When NaBaGaS3 [Pnma] is calculated with DFT-r2SCAN, the electron density-of-states effective mass is 0.67 m0, the effective density of states for electrons at T = 300 K is 1.4e+19 per cm³, the energy separation to the next conduction band is 0.01 eV, the effective mass of holes is 0.83 m0, the valence band DOS mass is 2.4 m0 and the effective DOS N$_v$ (T = 300 K) is 9.5e+19 per cm³.
When gadolinium incorporated on the scandium sublattice in wolframite-type NbScO$_4$ (site fraction 1/4) is calculated with DFT-PBEsol, the a-axis lattice constant is 4.894 Å, the cell length b is 5.652 Å, the lattice parameter c is 5.127 Å, the mean dopant–neighbour distance over the 6 closest atoms is 2.270 Å and the volume change per atom is 2.589 %.
When Y$_5$SiSe$_5$ [C2/m] is calculated with r²SCAN+rVV10, the Bader partial charge averaged over Y sites is 1.83 e, the Bader partial charge averaged over Si sites is -2.13 e and the Bader partial charge averaged over Se sites is -1.40 e.
We ran DFT-r2SCAN on the V-Au-Zn compound VAuZn [Cmcm] and found that its EFG V$_{zz}$ (V) is -0.66 ×10²¹ V/m², its asymmetry parameter of the electric field gradient at V is 0.24, its magnitude of C$_Q$(V) is 0.834 MHz, its highest nuclear quadrupole resonance frequency of vanadium is 0.178 MHz, its EFG V$_{zz}$ (Zn) is -1.49 ×10²¹ V/m² and its asymmetry parameter of the electric field gradient at Zn is 0.40.
When the Zr-Nb-Sn compound ZrNb$_2$Sn [Cmcm] is calculated with DFT-r2SCAN, the density of states at the Fermi energy including spin-orbit interaction is 0.80 per eV per atom.
We ran PBEsol+DMFT on the chromium copper selenide CrCuSe$_4$ [P2/m] and found that its largest long-lived d-shell local moment in the paramagnetic state is 3.131 Bohr magnetons and its max. instantaneous d moment is 3.377 Bohr magnetons.
We ran DFT-r2SCAN on GeSeS [P2$_1$/c] and found that its high-frequency dielectric constant ε$_∞$ (r2SCAN) is 5.10.
We ran r²SCAN + SOC on conduction electrons in ScSr$_2$O$_3$F [P4/nmm] and found that its Seebeck coefficient S at T = 300 K and doping concentration 1e+18 cm⁻³ is -404 μV K⁻¹, its Seebeck coefficient S at T = 300 K and doping concentration 1e+19 cm⁻³ is -214 μV K⁻¹ and its Seebeck coefficient S at T = 300 K and doping concentration 1e+20 cm⁻³ is -69 μV K⁻¹.
We ran DFT-PBEsol on the Hf-Bi compound Hf$_5$Bi$_4$ [I4/m] and found that its DOS near E$_F$ (about ±0.2 eV) is 1.006 states/eV per atom, its elastic modulus C$_{11}$ is 73.85 GPa, its elastic modulus C$_{12}$ is 68.70 GPa, its elastic modulus C$_{13}$ is 49.03 GPa, its elastic modulus C$_{33}$ is 102.6 GPa and its elastic modulus C$_{44}$ is 37.74 GPa.
When Fe2ZnC [R3m] is calculated with DFT-r2SCAN, the Zn atomic magnetic moment μ(Zn) is -0.06 Bohr magnetons and the C atomic magnetic moment μ(C) is -0.11 Bohr magnetons.
When electrons in rock-salt PbSe [Fm-3m] is calculated with r²SCAN + SOC (remark: The undoped crystal's own electrons and holes change the coefficient by 10 μV/K or more up to 10¹⁸ per cm³ at 300 K, up to 10¹⁹ at 600 K and up to 10¹⁹ at 900 K, and the second set's often at heavier doping and lower temperature too. Those values hang on the gap, and on giving electrons and holes the same relaxation time. r2SCAN usually makes a gap too narrow. HSE06 gives these bands a gap of 0.14 eV), the Seebeck coefficient S at T = 300 K and doping concentration 1e+18 cm⁻³ is -167 μV K⁻¹, the Seebeck coefficient S at T = 300 K and doping concentration 1e+19 cm⁻³ is -108 μV K⁻¹ and the Seebeck coefficient S at T = 300 K and doping concentration 1e+20 cm⁻³ is -51 μV K⁻¹.
When the La-Mg-Ag compound La$_3$MgAg [Cmcm] is calculated with DFT-r2SCAN, the T$_{MF}$ is 136 K and the θ$_{CW}$ is 123 K.
When the La-Mg-Cu compound LaMgCu$_{17}$ [R3m] is calculated with DFT-r2SCAN, the bulk resistivity times mean free path along the axis where the product is largest is 17.0 ×10⁻¹⁶ Ω m².
When the Zr-Ta-Cr compound ZrTaCr [Imma] is calculated with DFT-r2SCAN (remark: metallic, and in good metals electrons carry most of the heat), the Pugh's ratio B/G is 2.81, the longitudinal wave speed c$_L$ is 4.30 km/s, the v$_t$ is 2.11 km/s, the Debye sound velocity v$_D$ is 2.37 km/s, the Debye temp. is 268 K and the κ$_{min}$ is 0.68 W/(m·K).
We ran DFT-r2SCAN on MgCa$_4$Si$_2$N$_6$ [Fddd] (at 300 kelvin) and found that its 50% quantile of the κ$_L$-weighted phonon frequency distribution is 144 cm⁻¹ and its 90% quantile of the κ$_L$-weighted phonon frequency distribution is 401 cm⁻¹.
We ran DFT-PBEsol on the scandium telluride Sc$_2$Te$_3$ [C2/c] and found that its E$_{form}$ is -1.2 eV/atom.